Calculated properties

With HSE06, we obtain for YPtP (space group P63/mmc) a magnetic moment of 0.00 μB/formula unit.

Calculations on La3Fe (space group Pnma) with r2SCAN yield a total magnetic moment of 0.00 μB per formula unit.

With HSE06, we obtain for ZnAgLiGeS4 (space group Pc) a magnetic moment of 0.00 μB/formula unit.

Calculations on YRhMoO6 (yttrium rhodium molybdenum oxide) (space group Pna21) with r2SCAN yield a net magnetisation of 0.00 μB per formula unit.

With r2SCAN+U, we obtain for Mg4Cr3O13 (space group P-43m) a net magnetisation of 0.00 μB per formula unit.

Calculations on Zr4Re2N (zirconium rhenium nitride) (space group Fd-3m) with r2SCAN yield a magnetic moment per formula unit of 0.00 μB.

With r2SCAN, we obtain for La4Ag3AuTe8 (lanthanum silver gold telluride) (space group P1) a total magnetic moment of 0.00 μB/formula unit.

With r2SCAN+rVV10, we obtain for KPt2In2 intermetallic (space group I4/mmm) a magnetic moment of 0.00 μB/formula unit.

With r2SCAN+rVV10, we obtain for CdPb2CaTe2O12 (space group P-3) a total spin moment of 0.00 μB/formula unit.

With r2SCAN+rVV10, we obtain for Li2MgBr4 (space group I-42m) a M_tot per f.u. of 0.00 Bohr magnetons.

Calculations on YAg3Se3 (yttrium silver selenide) (space group P-31m) with HSE06 yield a total magnetic moment per formula unit of 0.00 μB.

Calculations on LuAuO2 (lutetium gold oxide) (space group P63/mmc) with HSE06 yield a M_tot per f.u. of 0.00 Bohr magnetons.

Calculations on Nb4VN5 (niobium vanadium nitride) (space group I4/m) with r2SCAN (remark: another spin order may be lower) yield a total magnetic moment per formula unit of 1.41 μB.

Calculations on Ti4Ge7MoF32 (space group P1) with r2SCAN+U+rVV10 (remark: the magnetic order is undecided) yield a net magnetic moment of 4.00 μB per formula unit.

With vdW-DF-cx, we obtain for Heusler Ni2VSn (space group Fm-3m) (remark: in its own antiferromagnetic order) a total spin moment of 0.00 μB per formula unit.

Calculations on Sc2MnCuGe4 (space group Amm2) with PBEsol+SOC (remark: another spin order may be lower) yield a magnetic moment of 1.10 μB per formula unit.

Calculations on Mg3Co2Ga intermetallic (space group P4/mmm) with HSE06 (remark: doubtful: it relaxed to a cell whose proportions differ from the given one's by over 8%; another spin order may be lower) yield a net moment per formula unit of 3.59 μB.

With r2SCAN, we obtain for CuVO3 (copper vanadium oxide) (space group P21/m) a M_tot per f.u. of 0.00 Bohr magnetons.

With r2SCAN, we obtain for Y2HfCo2 (space group Immm) a magnetic moment per formula unit of 0.00 μB.

With HSE06, we obtain for Na2ZnSnSe4 (sodium zinc tin selenide) (space group I-4) a total magnetic moment per formula unit of 0.00 μB.

Calculations on strontium orthogermanate (space group I4/mmm) with r2SCAN yield a magnetic moment per formula unit of 0.00 μB.

Calculations on Sr2Y2HfCO2N2 (space group I4/mmm) with r2SCAN yield a magnetic moment of 0.00 μB/formula unit.

Calculations on V2SSe2Te (space group P3m1) with r2SCAN+rVV10 (remark: another spin order may be lower) yield a M_tot per f.u. of 2.40 Bohr magnetons.

Calculations on La3SmO6 (lanthanum samarium oxide) (space group P3m1) with r2SCAN (remark: 4f moments left out) yield a magnetic moment per formula unit of 0.00 μB.